Within DFT (r2SCAN), ThCr2Si2-type KNi₂Se₂ [I4/mmm] is found to have an interband part of Im ε(ω) at a photon energy of 0.5 eV of 8.0, an interband part of Im ε(ω) at a photon energy of 0.75 eV of 11, an interband part of Im ε(ω) at a photon energy of 1 eV of 6.8, an interband part of Im ε(ω) at a photon energy of 1.25 eV of 4.0, an interband part of Im ε(ω) at a photon energy of 1.5 eV of 6.2 and an interband part of Im ε(ω) at a photon energy of 2 eV of 5.4.

Within DD-r2SCANH with spin-orbit coupling, Zn3BeTe4 [P63mc] is found to have a smallest vertical gap relative to the band gap E_g, both from DD-r2SCANH of 0.02 eV.

Within DFT (r2SCAN), a molybdenum atom occupying a gallium lattice site in SC16 GaAs (substituted fraction x = 1/16) is found to have a lattice parameter a of 6.965 angstrom, an avg. dopant–NN distance (4 neighbors) of 2.530 angstrom and a relative change in mean atomic volume of 0.148 %.

Within r2SCAN + SOC, holes in Li3NdSb2 [P-3m1] (remark: The undoped crystal's own electrons and holes change the coefficient by 10 μV/K or more up to 10¹⁹ per cm³ at 300 K, up to 10²⁰ at 600 K and up to 10²⁰ at 900 K, and the second set's often at heavier doping and lower temperature too. Those values, of which some even have their sign reversed, hang on the overlap, and on giving electrons and holes the same relaxation time. r2SCAN can close a real gap. In the DFT code and without spin-orbit coupling, HSE06 gives these bands a gap of 0.07 eV) is found to have a S (600 K, doping 1e+18 cm⁻³) of -35 μV K⁻¹, a S (600 K, doping 1e+19 cm⁻³) of -27 μV K⁻¹, a S (600 K, doping 1e+20 cm⁻³) of 53 μV K⁻¹ and a S (600 K, doping 1e+21 cm⁻³) of 43 μV K⁻¹.

CoBr2 [P-3m1] was studied in vdW-DF3-opt2, where its B_0 equals 26 GPa. In the lab, it shows a bulk modulus of 24.9 GPa.

CeThO₄ [R3̄m] was studied in hybrid DFT (HSE06), where its enthalpy of formation equals -3.74 eV per atom.

CaMgZn2Al [I-4m2] was studied in SG4, where its softest optical mode frequency at q = 0 (negative if unstable) equals 107.7 cm^-1.

Within DFT (r2SCAN), Ni5InSe [P4/mmm] is found to have an interband part of Im ε(ω) at a photon energy of 3 eV of 9.5 and an interband part of Im ε(ω) at a photon energy of 5 eV of 6.9.